- TbAu2Al2 in P4/nmm: DFT (r2SCAN) reflectance dip wavelength 410 nm, R_min at the reflectivity dip 39 %
- Ti3VCo2 in P4/mmm: DFT (r2SCAN) reflectance dip wavelength 490 nm, R_min at the reflectivity dip 51 %